Computed values

Crystal & Space group & Theory & Result \\
\hline
HfZr2Pt4Bi4 & C2 & DFT (PBEsol) & cell volume V 530.5 Å³; number of atoms in the cell 22 \\
Rb3TmU3O12 & R-3m & DFT (r2SCAN) & cell volume V (hexagonal axes, Z = 3) 932.0 Å³ \\
GaFe$_{3}$Ge$_{2}$ & P6/mmm, no. 191 & DFT (PBE) & cell volume V (Z = 1) 87.36 Å³ \\
Zr4ZnC2Sb & P-6m2 & DFT (r2SCAN) & cell volume V (8 atoms) 140.0 Å³ \\
plattnerite (PbO$_{2}$) & - & r²SCAN0 & cell volume V 81.18 Å³; number of atoms in the cell 6; volume per atom 13.53 Å³ \\
KGe$_{2}$N$_{3}$ & Pbcn, no. 60 & DFT (r2SCAN) & cell volume V 313.2 Å³; number of atoms in the cell 24 \\
TiC & P6$_{3}$mc, no. 186 & DFT (PBEsol) & cell volume V (8 atoms) 92.17 Å³ \\
Al$_{5}$Ag$_{3}$ & P-6m2, no. 187 & DFT (PBEsol) & cell volume V 130.3 Å³; number of formula units Z 1 \\
SnCu$_{2}$Te$_{3}$ & Imm2, no. 44 & PET-OMat-S (machine-learned potential) & cell volume V 352.8 Å³; number of formula units Z 2 \\
AlInP$_{2}$ & P-4m2, no. 115 & PBEsol+D3(BJ) & cell volume V 88.64 Å³; number of atoms in the cell 4 \\
Ca$_{2}$Ge$_{4}$Se$_{3}$S$_{3}$ & P2/m, no. 10 & HISS & cell volume V 271.4 Å³; number of atoms in the cell 12 \\
Rh$_{3}$La & R-3m, no. 166 & DFT (PBE) & cell volume V (hexagonal axes) 663.1 Å³; number of formula units Z 9; volume per atom 18.42 Å³ \\
MoW$_{2}$ZrSe$_{3}$S$_{5}$ & Pm, no. 6 & rev-vdW-DF2 & cell volume V 238.4 Å³; number of atoms in the cell 12 \\
FeLaO$_{3}$ & Pm-3m, no. 221 & DFT (PBEsol) & cell volume V (Z = 1) 55.20 Å³ \\
V2PdN & P63/mmc & PET-MAD-S 1.6 (machine-learned potential) & cell volume V (Z = 2) 91.82 Å³; volume per atom 11.48 Å³ \\
cubic PbHfO3 & Pm-3m & DFT (LDA) & cell volume V (Z = 1) 68.09 Å³ \\